Task: estimate the GGA-PBEsol result for cubic Cd$_{2}$AuPd [Fm$\bar{3}$m, No. 225].
Answer: conventional cell volume (16 atoms) 277.3 Å³

Q: What does r²SCAN give for rhombohedral Fe$_{2}$Ce$_{5}$B$_{6}$ [R$\bar{3}$m, No. 166]?
A: The cell volume V (hexagonal axes, 39 atoms) is 606.8 Å³.

Task: estimate the GGA-PBE result for hcp Cs.
Answer: unit cell volume (2 atoms) 235.8 Å³

Task: estimate the GGA-PBEsol result for orthorhombic V$_{2}$GaInAs$_{4}$ [Amm2, No. 38].
Answer: volume of the conventional unit cell 378.6 Å³, number of formula units Z 2 and volume per atom 23.66 Å³

Q: What does r²SCAN give for tetragonal IrBa$_{2}$O$_{4}$ [I4$_{1}$/acd, No. 142]?
A: The volume of the unit cell is 864.1 Å³, the number of formula units Z is 8 and the volume per atom is 15.43 Å³.

Task: estimate the OFR2 result for Au3InBi2 [I4/mmm].
Answer: volume of the unit cell (Z = 2) 289.6 Å³

Task: estimate the DFT-LDA result for hexagonal MgLi$_{2}$Si [P6$_{3}$mc, No. 186].
Answer: unit cell volume (8 atoms) 129.8 Å³ and volume per atom 16.23 Å³

Task: estimate the vdW-DF3-opt2 result for orthorhombic NaInTe$_{2}$O$_{6}$ [Pbca, No. 61].
Answer: cell volume V (80 atoms) 1197 Å³

Task: estimate the r²SCAN result for tetragonal CuCaO$_{2}$ [P4/mmm, No. 123].
Answer: cell volume (4 atoms) 46.64 Å³

Task: estimate the SevenNet-l3i5 (machine-learned potential) result for orthorhombic In$_{2}$ZnSiN$_{4}$ [Fmm2, No. 42].
Answer: volume of the conventional unit cell 421.0 Å³ and number of atoms in the cell 32

Task: estimate the GGA-PBEsol result for monoclinic GaInSb$_{2}$ [Cm, No. 8].
Answer: unit cell volume 253.0 Å³ and number of atoms in the cell 8

Task: estimate the PET-OMAD-S (machine-learned potential) result for orthorhombic Ti$_{3}$HfN$_{2}$ [Pmn2$_{1}$, No. 31].
Answer: cell volume V 153.4 Å³ and number of atoms in the cell 12

Task: estimate the r²SCAN result for rhombohedral Pt$_{8}$NiCa$_{3}$ [R$\bar{3}$m, No. 166].
Answer: unit cell volume (hexagonal axes) 642.6 Å³ and number of atoms in the cell 36

Task: estimate the DFT-LDA result for tetragonal CaIn$_{2}$F$_{4}$ [I4/mmm, No. 139].
Answer: unit cell volume 218.2 Å³, number of atoms in the cell 14 and volume per atom 15.59 Å³

Task: estimate the PET-OMAD-S (machine-learned potential) result for orthorhombic Ti$_{2}$ZrHf$_{2}$N$_{5}$ [Imm2, No. 44].
Answer: unit-cell volume 213.6 Å³ and number of formula units Z 2

Q: What does PET-OMat-S (machine-learned potential) give for tetragonal NiPt$_{3}$Fe$_{2}$ [P4/mmm, No. 123]?
A: The conventional cell volume is 82.53 Å³, the number of atoms in the cell is 6 and the volume per atom is 13.75 Å³.